Calculations on Y11Mn12C18 [I-43m] with DFT (r2SCAN) yield a partial DOS of Y 4d states at EF per eV and Y atom of 0.17, a partial DOS of Mn 3d states at EF per eV and Mn atom of 0.43 and a partial DOS of C 2p states at EF per eV and C atom of 0.077.